compound & space group & case & method & remark & result \\
\hline
Cs3KHg2H8 & P-3m1 & - & r2SCAN & - & electron effective mass in the ab plane 0.33 m_e; electron effective mass along c 1.6 m_e \\
O1-NiO2 & P-3m1 & C_O defect & r2SCAN+rVV10 with HSE06 band edges & further charges may be stable & ZPL for capture of a valence-band hole (initial charge state -1) 1.80 eV; Franck–Condon relaxation energy on hole trapping by the -1 charge state 0.21 eV; average phonon energy for hole capture in charge state -1 62 meV; Huang–Rhys factor S (lower bound, hole capture, q = -1) 3.4; classical barrier for nonradiative hole capture in charge state -1 3.04 eV; photoluminescence peak energy for radiative recombination of a valence-band hole with the defect in charge state -1 1.59 eV \\
CuF3 & Im-3 & - & r2SCAN & - & conduction-band density-of-states effective mass 13 m_e; conduction band effective density of states N_c at 300 K 1.1e+21 per cm³; energy distance to the next-lowest conduction band with the same spin orientation 0.00 eV; effective mass (holes) 13 m_e; density of states effective mass of holes 23 m_e; effective density of states at the valence band edge at 300 K 2.7e+21 per cm³ \\
Al2O3/largely disordered Cd interface, with 4.5 O/nm² at the interface & - & - & r2SCAN with HSE06 band edges & a learned potential made the glass; doubtful & E_F − E_v at the interface 3.407 eV \\
Hf2N & P4_2/mnm & - & r2SCAN & - & cell parameter a 5.327 Å; lattice parameter c 3.249 Å; ρ_calc 13.37 g/cm3; average nearest-neighbor distance ⟨d_NN⟩ 2.226 Å; mean nearest-neighbour (NN) distance of hafnium for a coordination number of 3 2.234 Å \\
TiMo2Pt & Ama2 & - & PBEsol & - & lowest zone-center optical phonon frequency (negative if imaginary) 63.12 cm-1 \\
amorphous Sb13Ge9S78 & - & - & r2SCAN with HSE06's shift & a learned potential made the glass & refractive index at 1550 nm 2.343 \\
Sb4AsTe4 & P-3m1 & - & vdW-DF-cx & - & volume per atom 29.8 A^3/atom \\
RhSbTe & Pmn2_1 & - & AM05 & - & N(E) within ~0.2 eV of E_F 0.177 states/eV per atom \\
Ti3NiPt2GaAl2 & Amm2 & - & r2SCAN & - & closest Ni–Al contact distance 2.43 Å; closest Ni–Ga contact distance 2.44 Å; closest Pt–Al contact distance 2.64 Å; closest Ti–Ni contact distance 2.69 Å; closest Ti–Pt contact distance 2.69 Å \\
K3NpSb2Se6 & C2/m & - & r2SCAN+rVV10 shifted to the HSE06 gap & - & calculated absorption onset relative to the band gap 0.37 eV; photon energy at which the direct absorption coefficient reaches 10 μm⁻¹ 3.16 eV; α_dir(589 nm) 0.073 per μm; ideal solar cell efficiency η (thickness L = 0.5 μm, direct absorption) 13.7 % \\
cubic double perovskite Sr2AlNbO6 & - & F_O defect & r2SCAN with HSE06 band edges & further charges may be stable & FWHM at 300 K of the luminescence from hole capture by a centre of charge 0 0.69 eV \\
ZnGa2SiAs4 & I-42m & (101) surface, ending in half a plane of Zn over As, from the bulk band edges & r2SCAN & - & surface IP 4.92 eV \\
PbZn4S3Te2 & I4/mmm & lattice fixed to that of PbCd4S3Te2 & HSE06 & - & calculated electronic band gap 0.00 eV \\
CoPd7 & I4/mmm & (101) surface, ending in half a plane of Co over Pd & r2SCAN & - & surface energy per unit area 1.90 J m-2 \\
RbCoTeO6 & P312 & - & r2SCAN+U & - & volume per atom 15.6 A^3/atom \\
BaPd3Au2 & P6/mmm & - & PET-OMat-S (machine-learned potential) & - & volume per atom 21.1 A^3/atom \\
MgZnSi2As4 & I-4 & holes in the valence band & HSE06 + SOC & - & peak τ-scaled power factor σS²/τ at 300 K 9.3 ×10¹⁰ W/(m K² s); peak τ-scaled power factor σS²/τ at 600 K 33 ×10¹⁰ W/(m K² s); peak τ-scaled power factor σS²/τ at 900 K 59 ×10¹⁰ W/(m K² s) \\
NaAsS2 & C2/c & (100) face, 13.2-Å-thick slab & HSE03 & - & E_vac − E_CBM 3.29 eV \\
WAlSi & I4mm & - & r2SCAN & - & CIE L* 65; a* value 6; yellowness (b*) -4; metric chroma C*_ab 7 \\
Sc4PTe2S & P2/m & - & r2SCAN & - & imaginary part of the interband dielectric function at 3 eV 6.5; imaginary part of the interband dielectric function at 5 eV 8.4 \\
Sr2YPtO6 & Fm-3m & - & r2SCAN & - & CIE L* 38; a* value 4; yellowness (b*) -3; metric chroma C*_ab 6 \\
FeNi2Ge2 & Cm & double counting: fixed, bands: r2scan, kelvin: 600 & r2SCAN+DMFT at 600 K with a fixed double counting & - & proportion of states on the magnetic ions at the poorer edge of the DMFT band gap, defined as 0 if the gap is absent or set by a broad band 0.00 % \\
LaNbRh2Sb2 & Pmn2_1 & - & r2SCAN & - & conduction-band density-of-states effective mass 1.2 m_e; conduction band effective density of states N_c at 300 K 3.4e+19 per cm³; energy offset of the second conduction band from the first 0.00 eV; effective mass (holes) 1.6 m_e; density of states effective mass of holes 3.1 m_e; effective density of states at the valence band edge at 300 K 1.4e+20 per cm³ \\
BaLuSi4N7 & P63mc & - & r2SCAN & - & number of electrons in occupied 5p states per Ba atom 5.9; normalized first moment of the occupied Ba 5p projected density of states about the VBM -11.28 eV; number of electrons in occupied 5d states per Lu atom 1.4; normalized first moment of the occupied Lu 5d projected density of states about the VBM -3.18 eV; number of electrons in occupied 4f states per Lu atom 14; normalized first moment of the occupied Lu 4f projected density of states about the VBM -2.46 eV \\
Y2SSe2 & Immm & (100) plane strained biaxially by -3% & WC & - & volume per atom 25.5 A^3/atom \\
interface of Hg0.375Zn0.625S0.625Se0.375 with HgZnSe (Hg fraction 0.3125) (substrate: Hg0.3125Zn0.6875Se(110)) & - & - & HSE06 + SOC & - & electron barrier from Hg0.375Zn0.625S0.625Se0.375 into Hg0.3125Zn0.6875Se 0.102 eV; hole barrier from Hg0.375Zn0.625S0.625Se0.375 into Hg0.3125Zn0.6875Se -0.174 eV; calculated energy gap of Hg0.375Zn0.625S0.625Se0.375 1.36 eV; calculated energy gap of Hg0.3125Zn0.6875Se 1.29 eV \\
PdCuAl2 & P4/mmm & - & r2SCAN & - & principal component of the electric field gradient at the palladium site 0.74 ×10²¹ V/m²; EFG asymmetry (Pd) 0.00; absolute value of the nuclear quadrupole coupling constant of palladium 11.8 MHz; highest ν_NQR(Pd) 3.55 MHz; principal component of the electric field gradient at the copper site 0.30 ×10²¹ V/m²; EFG asymmetry (Cu) 0.00 \\
Ti3RuCN & Imm2 & - & MACE-MPA-0 (machine-learned potential) & - & volume per atom 12.2 A^3/atom \\
Sr2CuAgP2 & P-6m2 & - & PET-OMat-S (machine-learned potential) & - & formation energy per atom -0.77 eV per atom \\
K2CdO2 & Pbcn & Va_K defect & r2SCAN with HSE06 band edges & further charges may be stable & (−/0) defect level above the top of the valence band 1.04 eV; (−/0) defect level below the bottom of the conduction band 1.69 eV \\
Ag2SiS3 & Cc & - & r2SCAN & - & number of electrons in occupied 4d states per Ag atom 9.9; normalized first moment of the occupied Ag 4d projected density of states about the VBM -3.01 eV; number of electrons in occupied 3p states per Si atom 2.2; number of electrons in occupied 3p states per S atom 4.8; normalized first moment of the occupied S 3p projected density of states about the VBM -3.31 eV \\